r²SCAN gives Ca2Au4ZnGa3 [P-4m2] a quadrupole coupling size (Zn) of 0.508 MHz and a highest NQR line (Zn) of 0.152 MHz.